First-principles data

Q: What does r2SCAN+rVV10 shifted to the HSE06 gap give for Cs3Y2NpTe6 in C2/m?
A: The principal refractive index at 589 nm (axis nearly normal to the ab plane) is 2.56, the refractive index for 589 nm light polarised at an angle of 33° to the a-axis is 2.77 and the n (λ = 589 nm, E at 33° to b) is 3.00.

Q: What does HSE06 + spin-orbit coupling give for hole carriers in CuAu2InO6 in C2/c?
A: The Seebeck coefficient at 300 K and a carrier concentration of 1e+18 cm⁻³ is 734 μV K⁻¹, the Seebeck coefficient at 300 K and a carrier concentration of 1e+19 cm⁻³ is 536 μV K⁻¹, the Seebeck coefficient at 300 K and a carrier concentration of 1e+20 cm⁻³ is 338 μV K⁻¹ and the Seebeck coefficient at 300 K and a carrier concentration of 1e+21 cm⁻³ is 146 μV K⁻¹.

Q: What does PBEsol give for ordered W0.5Mo0.5Pt in Cmmm?
A: The lowest optical-branch frequency at the BZ center (negative for an imaginary mode) is 62.38 cm⁻¹, the λe-ph is 0.588 and the electronic mean free path at T = 300 K is 4.548 nm.

Q: What does r2SCAN give for a Sb(Se) center in CsCrSe2 in R-3m (site fraction 1/14)?
A: The substitution energy E_sub is 2.54 eV.